Compound; Symmetry; Theory; Volume [Å³/atom]
KNa2RhH6; No. 164; r2SCAN; 16.0